Calculations on the $\mathrm{H_{i}}$ defect in chalcopyrite CuBS$_{2}$ with HSE06 yield a transition level above valence band (+1/-1) of 1.08 eV and a transition level below conduction band (+1/-1) of 1.68 eV. Calculations on the rubidium palladium hydride RbPdH$_{3}$ (space group P6$_{3}$/mmc, No. 194) with r²SCAN yield a mean Bader charge (Rb) of 0.80 e, a mean Bader charge (Pd) of 0.03 e and a mean Bader charge (H) of -0.28 e.